First-principles data

K₂Pd₂UTe₄ (C2/m, monoclinic) by r2SCAN+rVV10 → energy above hull 41 meV/atom, cohesive energy 3.87 eV/atom, density 6.47 g/cm³, formation energy with spin-orbit coupling -0.894 eV/atom
orthorhombic lanthanum ferrite (Pnma, orthorhombic) by r2SCAN+U → energy above hull 0.0 meV/atom, density 6.60 g/cm³ [observed: density = 6.705 g/cm³ (orthorhombic perovskite, Pbnm, powder, XRD Rietveld refinement)]
Na3Tl3AgCl8 (C2/m) by r2SCAN+rVV10 → energy above hull 82 meV/atom, cohesive energy 3.02 eV/atom, density 4.35 g/cm³, formation energy with spin-orbit coupling -1.378 eV/atom
SbAsTeSe₂ (R3m, rhombohedral) by r2SCAN+rVV10 → energy above hull 6 meV/atom, cohesive energy 2.92 eV/atom, density 5.97 g/cm³, formation energy with spin-orbit coupling -0.158 eV/atom